KVOCl₄ [C2, no. 5] was studied in r²SCAN with spin–orbit coupling, where its valence spin splitting equals 3 meV and its conduction spin splitting equals 2 meV.